| Compound | Space group | Theory | Remark | Result |
|---|---|---|---|---|
| hexagonal Mo3N5W2 | P-6m2 | DFT (PBE) | - | conventional cell volume 102.8 Å³; number of formula units Z 1 |
| trigonal AlN2W | P3m1 | MACE-MPA-0 (machine-learned potential) | - | volume of the conventional unit cell (Z = 1) 44.57 Å³ |
| BaPb2F6 | P-3m1 | r2SCAN+U | - | volume of the conventional unit cell 163.1 Å³; number of atoms in the cell 9 |
| orthorhombic NbPt8V | Cmmm | HSE06 hybrid DFT | - | conventional cell volume 301.7 Å³; number of atoms in the cell 20 |
| rhombohedral BiBr6CsIn2 | R3 | DFT (PBEsol) | - | conventional cell volume (hexagonal axes) 1203 Å³; number of atoms in the cell 30 |
| L10 MnPd | P4/mmm | PET-OMat-S (machine-learned potential) | doubtful: it relaxed to a cell whose proportions differ from the given one's by over 8% | volume of the conventional unit cell (2 atoms) 30.38 Å³ |
| tetragonal GaPt2Sc | I-4m2 | HISS | - | conventional cell volume 126.7 Å³; number of formula units Z 2 |
| PdNi5 | C2/m | MACE-MPA-0 (machine-learned potential) | - | volume of the conventional unit cell 141.1 Å³; number of atoms in the cell 12 |
| Ag2HfI6 | R-3 | PET-OMat-S+D3(BJ) (machine-learned potential) | - | cell volume V (hexagonal axes) 915.0 Å³; number of formula units Z 3 |
| cubic CuGaLaSr | F-43m | MS2 | - | cell volume V 415.5 Å³; number of formula units Z 4; volume per atom 25.97 Å³ |
| 75R-silicon carbide | - | MS-B86bl | - | cell volume V (hexagonal axes) 1571 Å³; number of atoms in the cell 150 |
| cubic AgCd2Sc | Fm-3m | TM | - | unit-cell volume 308.2 Å³; number of formula units Z 4 |
| orthorhombic GeO4Ti | Cmmm | rigid-ion Morse (force field) | - | unit cell volume 119.1 Å³; number of atoms in the cell 12; volume per atom 9.925 Å³ |
| WC-type vanadium mononitride | - | PET-MAD-S 1.6 (machine-learned potential) | - | conventional cell volume 17.09 Å³; number of atoms in the cell 2; volume per atom 8.543 Å³ |
| tetragonal yttrium niobate | I41md | DFT (PBE) | - | volume of the unit cell 322.8 Å³; number of atoms in the cell 24; volume per atom 13.45 Å³ |
| β-strontium cyanamide | - | r2SCAN0 | - | unit cell volume (hexagonal axes) 204.8 Å³; number of atoms in the cell 12; volume per atom 17.07 Å³ |